Calculated properties

Compound; Space group; Functional; Result
GaAcBa3Si7; P-6m2, No. 187; r²SCAN; "spectral width of the hyperbolic region 0.00 eV; C* value in CIELAB colour space 14; lightness L* 66; a* (CIE 1976 L*a*b*) 13; CIE b* -5; smallest eigenvalue of the plasma frequency tensor 2.29 eV"
Ta2InSe4; Imm2, No. 44; r2SCAN+rVV10; "spectral width of the hyperbolic region 0.29 eV; C* value in CIELAB colour space 9; lightness L* 64; a* (CIE 1976 L*a*b*) 2; CIE b* -8; smallest eigenvalue of the plasma frequency tensor 0.45 eV"
AgMg2Ca; Pnma, No. 62; r²SCAN; "spectral width of the hyperbolic region 0.00 eV; C* value in CIELAB colour space 2; lightness L* 91; a* (CIE 1976 L*a*b*) -1; CIE b* 1; smallest eigenvalue of the plasma frequency tensor 3.08 eV"
Al4Ru2Th3; P-6, No. 174; r²SCAN; "spectral width of the hyperbolic region 0.00 eV; C* value in CIELAB colour space 3; lightness L* 81; a* (CIE 1976 L*a*b*) -1; CIE b* 3; smallest eigenvalue of the plasma frequency tensor 2.11 eV"
Th3Rh2B2N3; I4/mmm, No. 139; r²SCAN; "spectral width of the hyperbolic region 0.00 eV; C* value in CIELAB colour space 4; lightness L* 68; a* (CIE 1976 L*a*b*) 4; CIE b* 1; smallest eigenvalue of the plasma frequency tensor 4.39 eV"
Cd2MgLi; Fm-3m, No. 225; r²SCAN; "spectral width of the hyperbolic region 0.00 eV; C* value in CIELAB colour space 1; lightness L* 95; a* (CIE 1976 L*a*b*) -1; CIE b* 0.00; smallest eigenvalue of the plasma frequency tensor 8.04 eV"
Pd3Te2; R32, No. 155; r²SCAN; "spectral width of the hyperbolic region 0.00 eV; C* value in CIELAB colour space 10; lightness L* 81; a* (CIE 1976 L*a*b*) -6; CIE b* 9; smallest eigenvalue of the plasma frequency tensor 3.68 eV"
YSbTe; P4/nmm, No. 129; r²SCAN; "spectral width of the hyperbolic region 0.48 eV; C* value in CIELAB colour space 10; lightness L* 64; a* (CIE 1976 L*a*b*) 6; CIE b* -9; smallest eigenvalue of the plasma frequency tensor 1.19 eV"
WTiC2; R-3m, No. 166; r²SCAN; "spectral width of the hyperbolic region 0.00 eV; C* value in CIELAB colour space 4; lightness L* 71; a* (CIE 1976 L*a*b*) 3; CIE b* 3; smallest eigenvalue of the plasma frequency tensor 4.90 eV"
PtPdTe3; R-3m, No. 166; r²SCAN; "spectral width of the hyperbolic region 0.00 eV; C* value in CIELAB colour space 7; lightness L* 86; a* (CIE 1976 L*a*b*) -1; CIE b* 7; smallest eigenvalue of the plasma frequency tensor 2.76 eV"
Rh3LuC; Pm-3m, No. 221; r²SCAN; "spectral width of the hyperbolic region 0.00 eV; C* value in CIELAB colour space 7; lightness L* 79; a* (CIE 1976 L*a*b*) -7; CIE b* 2; smallest eigenvalue of the plasma frequency tensor 1.59 eV"
ordered Sr0.5Ca0.5Cu2Si2; P4/mmm, No. 123; r²SCAN; "spectral width of the hyperbolic region 0.00 eV; C* value in CIELAB colour space 2; lightness L* 67; a* (CIE 1976 L*a*b*) 1; CIE b* -2; smallest eigenvalue of the plasma frequency tensor 5.41 eV"
Cu8BaAs4; I4/m, No. 87; r²SCAN; "spectral width of the hyperbolic region 0.00 eV; C* value in CIELAB colour space 2; lightness L* 72; a* (CIE 1976 L*a*b*) -2; CIE b* -1; smallest eigenvalue of the plasma frequency tensor 2.47 eV"
Ga8Au; R-3m, No. 166; r²SCAN; "spectral width of the hyperbolic region 0.00 eV; C* value in CIELAB colour space 1; lightness L* 96; a* (CIE 1976 L*a*b*) 0.00; CIE b* -1; smallest eigenvalue of the plasma frequency tensor 8.09 eV"
Cu6Ca2As5; I4/mmm, No. 139; r²SCAN; "spectral width of the hyperbolic region 0.00 eV; C* value in CIELAB colour space 5; lightness L* 74; a* (CIE 1976 L*a*b*) -1; CIE b* 5; smallest eigenvalue of the plasma frequency tensor 3.04 eV"
Nb4BaO6; P4/mmm, No. 123; r²SCAN; "spectral width of the hyperbolic region 0.00 eV; C* value in CIELAB colour space 13; lightness L* 71; a* (CIE 1976 L*a*b*) -2; CIE b* 12; smallest eigenvalue of the plasma frequency tensor 2.93 eV"
Ti5Se4; I4/m, No. 87; r²SCAN; "spectral width of the hyperbolic region 0.00 eV; C* value in CIELAB colour space 8; lightness L* 74; a* (CIE 1976 L*a*b*) -3; CIE b* 8; smallest eigenvalue of the plasma frequency tensor 2.29 eV"
TaSiC2; P3m1, No. 156; r2SCAN+rVV10; "spectral width of the hyperbolic region 0.25 eV; C* value in CIELAB colour space 11; lightness L* 69; a* (CIE 1976 L*a*b*) 3; CIE b* 11; solar absorptance of a flat surface 53 %"
WTa2Te6; P3m1, No. 156; r²SCAN; "spectral width of the hyperbolic region 0.06 eV; C* value in CIELAB colour space 3; lightness L* 70; a* (CIE 1976 L*a*b*) -3; CIE b* 0.00; smallest eigenvalue of the plasma frequency tensor 0.55 eV"
In6Ba; Cmmm, No. 65; r²SCAN; "spectral width of the hyperbolic region 0.00 eV; C* value in CIELAB colour space 3; lightness L* 89; a* (CIE 1976 L*a*b*) 0.00; CIE b* 3; smallest eigenvalue of the plasma frequency tensor 4.34 eV"
RhAs; P6_3/mmc, No. 194; r²SCAN; "spectral width of the hyperbolic region 0.00 eV; C* value in CIELAB colour space 12; lightness L* 79; a* (CIE 1976 L*a*b*) 5; CIE b* 11; smallest eigenvalue of the plasma frequency tensor 6.27 eV"
ordered PtGa0.5Al1.5; Immm, No. 71; r2SCAN+rVV10; "spectral width of the hyperbolic region 0.00 eV; C* value in CIELAB colour space 11; lightness L* 74; a* (CIE 1976 L*a*b*) 10; CIE b* 5; smallest eigenvalue of the plasma frequency tensor 4.53 eV"
2H-NbS2; -; r²SCAN; "spectral width of the hyperbolic region 0.13 eV; C* value in CIELAB colour space 15; lightness L* 59; a* (CIE 1976 L*a*b*) 2; CIE b* -15; smallest eigenvalue of the plasma frequency tensor 1.60 eV"
SrNiSi3; I4mm; r²SCAN; "spectral width of the hyperbolic region 0.00 eV; C* value in CIELAB colour space 6; lightness L* 75; a* (CIE 1976 L*a*b*) 2; CIE b* -6; smallest eigenvalue of the plasma frequency tensor 3.74 eV"